Simulation summary

Formula, Symmetry, System, Method, Remark, Result, lab value
tetragonal BaNi2As2, I4/mmm, -, r²SCAN, -, volume 20.1 Å³ per atom, -
Ca3Cu7Al2, R-3m, -, r²SCAN, -, nearest neighbours (Cu–Al) 2.50 Å; nearest neighbours (Cu–Cu) 2.58 Å; nearest neighbours (Ca–Cu) 3.03 Å; nearest neighbours (Ca–Al) 3.04 Å, -
BaAg, No. 63, -, r²SCAN, -, field gradient Vzz (Ba) 2.99 ×10²¹ V/m²; field gradient's asymmetry (Ba) 0.36; quadrupole coupling size (Ba) 17.1 MHz; highest NQR line (Ba) 8.72 MHz; field gradient Vzz (Ag) 5.15 ×10²¹ V/m²; field gradient's asymmetry (Ag) 0.69, -
Rb2KIrF6, C2/m, -, r²SCAN, -, nearest neighbours (Ir–F) 2.02 Å; nearest neighbours (K–F) 2.51 Å; nearest neighbours (Rb–F) 2.86 Å, -
CoMn3N4, I-42m, -, r²SCAN, -, plasma frequency 2.53 eV; rms Fermi velocity 2.50 ×10⁵ m/s; resistivity times mean free path 20.8 ×10⁻¹⁶ Ω m²; lowest plasma frequency 2.41 eV; highest plasma frequency 2.59 eV; resistivity times mean free path along best axis 20.6 ×10⁻¹⁶ Ω m², -
ordered Sc2Se2.5S0.5, No. 12, -, r²SCAN, -, field gradient Vzz (S) -1.99 ×10²¹ V/m²; field gradient's asymmetry (S) 0.32; quadrupole coupling size (S) 3.35 MHz; highest NQR line (S) 1.70 MHz, -
Co4Ni, No. 87, -, r²SCAN, -, "electrons per atom (filled shells, Co 3d) 7.7; band centre from the Fermi level (filled shells, Co 3d) -2.97 eV; electrons per atom (filled shells, Ni 3d) 8.8; band centre from the Fermi level (filled shells, Ni 3d) -2.42 eV", -
81TiO2·19La2O3 glass, -, -, r²SCAN with HSE06's shift, a learned potential made the glass, theoretical Tauc gap 4.238 eV; refractive index at 633 nm 2.270, -
AlSiP, No. 156, "C-for-P substitution, 1c site (2/3, 1/3, 0.42), most favorable growth conditions for the defect", r²SCAN with HSE06 band edges, -, formation energy with Fermi level in mid gap 1.08 eV, -
fluorite europium(II) fluoride, -, -, optB86b-vdW, -, elastic constant C33 116 GPa; elastic constant C44 29.0 GPa; elastic constant C66 29.0 GPa, C44 29.91 GPa (single crystal)
RhInO4, No. 14, -, GGA-PBEsol, -, lowest optical phonon at the zone centre (negative if imaginary) 96.40 cm⁻¹, -
SrB2S4, No. 14, "S vacancy defect, 4e site (0.37, 0.6, 0.83)", r²SCAN with HSE06 band edges, further charges may be stable, zero phonon line (hole capture at charge +1) 1.98 eV; relaxation energy (hole capture at charge +1) 0.75 eV; mean phonon energy (hole capture at charge +1) 54 meV; lower bound on the Huang Rhys factor (hole capture at charge +1) 13.9; classical barrier to nonradiative capture (hole capture at charge +1) 0.51 eV; emission peak if radiative (hole capture at charge +1) 1.23 eV, -